First-principles data

compound & space group & functional & result \\
\hline
NbMo6 & R-3m & HSE & unit-cell volume (hexagonal axes, 21 atoms) 329.9 Å³ \\
VSe4 & P4/mcc, No. 124 & r²SCAN & unit cell volume 213.4 Å³; number of atoms in the cell 10 \\
Pb2SeTe & R-3m & PET-MAD-S 1.6 (machine-learned potential) & volume of the conventional unit cell (hexagonal axes) 388.6 Å³; number of formula units Z 3; volume per atom 32.38 Å³ \\
Ta2CrMn2Fe & C2/m, No. 12 & MACE-MPA-0 (machine-learned potential) & unit cell volume 159.4 Å³; number of formula units Z 2; volume per atom 13.28 Å³ \\
CdMgSSe & P3m1, No. 156 & r²SCAN & unit cell volume (12 atoms) 309.6 Å³ \\
TiNb2TaSi4 & Pmm2 & GGA-PBEsol & unit cell volume (8 atoms) 122.7 Å³ \\
Nb11Ru & Immm, No. 71 & PET-OMAD-S (machine-learned potential) & unit cell volume (Z = 2) 411.3 Å³ \\
CuSi23O48 & P1, No. 1 & r2SCAN0 & conventional cell volume 1686 Å³; number of formula units Z 1; volume per atom 23.41 Å³ \\
Sc2HfGa & P4/mmm, No. 123 & PET-MAD-S 1.6 (machine-learned potential) & cell volume (4 atoms) 84.12 Å³ \\
Hf8InGaAl2N4 & Imm2, No. 44 & PET-MAD-S 1.6 (machine-learned potential) & volume of the unit cell 510.0 Å³; number of formula units Z 2 \\
InAlN2 & Cm, No. 8 & r²SCAN & unit cell volume (16 atoms) 205.2 Å³ \\
MgHg5Se4Te2 & P3m1, No. 156 & r²SCAN & volume of the conventional unit cell (12 atoms) 372.5 Å³; volume per atom 31.04 Å³ \\
FrNiO2 & C2/m, No. 12 & r2SCAN+U & cell volume (Z = 4) 367.7 Å³; volume per atom 22.98 Å³ \\
Si2ON2 (disilicon dinitride oxide) & Cmc21, No. 36 & HSE & cell volume V 237.8 Å³; number of atoms in the cell 20 \\
MnPd3Ni4 & I4/mmm, No. 139 & PET-OMat-S (machine-learned potential) & unit cell volume 206.2 Å³; number of atoms in the cell 16 \\
Ga2NP & P-6m2, No. 187 & rVV10 & unit cell volume 82.79 Å³; number of atoms in the cell 4; volume per atom 20.70 Å³ \\
BaSrY2O5 & P-1, No. 2 & r²SCAN & cell volume (Z = 2) 300.5 Å³; volume per atom 16.69 Å³ \\
YAB (yttrium aluminium borate) & R32, No. 155 & r2SCAN+rVV10 & volume of the conventional unit cell (hexagonal axes) 535.8 Å³; number of atoms in the cell 60; volume per atom 8.930 Å³ \\
Li4Rh2ZnPb & I-42d, No. 122 & r²SCAN & cell volume 466.6 Å³; number of formula units Z 4 \\
CaZn2O3 & C2 & rigid-ion Morse (force field) & volume of the conventional unit cell (24 atoms) 323.2 Å³ \\
Nb6AlP & Pm-3, No. 200 & PET-OMAD-S (machine-learned potential) & volume of the conventional unit cell 130.6 Å³; number of atoms in the cell 8; volume per atom 16.32 Å³ \\
In (indium metal) & I4/mmm, No. 139 & GGA-PBEsol & volume of the conventional unit cell (2 atoms) 50.50 Å³; volume per atom 25.25 Å³ \\
MnNiSeTe & P3m1, No. 156 & GGA-PBE & unit-cell volume 75.00 Å³; number of formula units Z 1 \\
InB2AlN4 & I-4, No. 82 & MACE-MPA-0+D3(BJ) (machine-learned potential) & unit-cell volume (16 atoms) 139.1 Å³; volume per atom 8.691 Å³ \\